| formula | symmetry | theory | result |
|---|---|---|---|
| Li2CrO2 | Immm | r²SCAN+U | VB1–VB2 splitting in the spin channel of the VBM 0.11 eV |
| RbMn2Cl5 | Cmcm | r²SCAN+U+rVV10 | VB1–VB2 splitting in the spin channel of the VBM 0.00 eV |
| Mg2Ta2VO8 | C2/c | r²SCAN+U | VB1–VB2 splitting in the spin channel of the VBM 0.02 eV |
| BaBi3Fe3TiO12 | R3 | r²SCAN+U | VB1–VB2 splitting in the spin channel of the VBM 0.00 eV |
| CaMnInCl5 | C2/c | r²SCAN+U+rVV10 | VB1–VB2 splitting in the spin channel of the VBM 0.27 eV |
| Li2CoRh2O6 | C2/m | r²SCAN+U | VB1–VB2 splitting in the spin channel of the VBM 0.05 eV |
| CeRhAs | Pnma | r2SCAN | VB1–VB2 splitting in the spin channel of the VBM 0.00 eV |
| Cr(Se2O5)(HSeO3) | P21/c | r²SCAN+U | VB1–VB2 splitting in the spin channel of the VBM 0.00 eV |
| AgMgF6 | P-31c | r2SCAN | VB1–VB2 splitting in the spin channel of the VBM 0.41 eV |
| Li2MnIrO6 | C2 | r²SCAN+U | VB1–VB2 splitting in the spin channel of the VBM 0.29 eV |
| Cs4CuSb2Cl12 | C2/m | r²SCAN+rVV10 | VB1–VB2 splitting in the spin channel of the VBM 0.01 eV |
| Ba2UPuO6 | I4/m | r²SCAN+U | VB1–VB2 splitting in the spin channel of the VBM 0.06 eV; absolute energy difference between the majority- and minority-spin VBMs 2.86 eV |
| PbPtCrO6 | P-31c | r2SCAN | VB1–VB2 splitting in the spin channel of the VBM 0.00 eV |
| OsOF3 | P212121 | r2SCAN | VB1–VB2 splitting in the spin channel of the VBM 0.00 eV |
| KIrH2Cl8 | P-1 | r²SCAN+rVV10 | VB1–VB2 splitting in the spin channel of the VBM 0.14 eV |
| Rb2CaMnBr6 | R-3 | r²SCAN+U+rVV10 | VB1–VB2 splitting in the spin channel of the VBM 0.00 eV |
| CsGe2VBr8 | P-3 | r²SCAN+U+rVV10 | VB1–VB2 splitting in the spin channel of the VBM 0.00 eV |
| Ca5MnO6 | C2/m | r²SCAN+U | VB1–VB2 splitting in the spin channel of the VBM 0.01 eV |
| Na3NpS4 | P2/c | r2SCAN | VB1–VB2 splitting in the spin channel of the VBM 0.13 eV |
| Cu2NiF9 | C2 | r²SCAN+U | VB1–VB2 splitting in the spin channel of the VBM 0.00 eV |
| SbP4O12 | P21 | r2SCAN | VB1–VB2 splitting in the spin channel of the VBM 1.25 eV |
| FrCoF4 | P-1 | r²SCAN+U | VB1–VB2 splitting in the spin channel of the VBM 0.02 eV |
| Tb2NpN4 | Pbam | r2SCAN | VB1–VB2 splitting in the spin channel of the VBM 0.00 eV |
| LiGd4CuO8 | Cmmm | r2SCAN | VB1–VB2 splitting in the spin channel of the VBM 0.19 eV |